Within vdW-DF2, PbHgS<sub>2</sub> (P3m1) is found to have a unit cell volume (12 atoms) of 406.2 Å³.
Ti<sub>2</sub>Cr<sub>2</sub>CN (Imma) was studied in SCAN+rVV10, where its unit cell volume equals 250.7 Å³ and its number of formula units Z equals 4.
Within HSE06, CaBiTaO<sub>5</sub> (P1) is found to have a unit cell volume of 442.9 Å³ and a number of atoms in the cell of 32.
Within SevenNet-0+D3(BJ) (machine-learned potential), Sn<sub>3</sub>S<sub>2</sub>Se<sub>4</sub> (Cm) is found to have a unit cell volume (18 atoms) of 430.4 Å³.
Hf<sub>2</sub>ZrO<sub>6</sub> (I4/m) was studied in r2SCAN0, where its unit cell volume equals 1138 Å³ and its number of formula units Z equals 8.
Within HSE06, rhombohedral LaGaO<sub>3</sub> is found to have a unit cell volume (hexagonal axes) of 352.3 Å³ and a number of formula units Z of 6.
Within r²SCAN, BaAlSn (P-6m2) is found to have a unit cell volume of 97.68 Å³ and a number of atoms in the cell of 3.
NaNbSe2 (P63/mmc) was studied in r2SCAN+rVV10, where its unit cell volume (8 atoms) equals 161.1 Å³.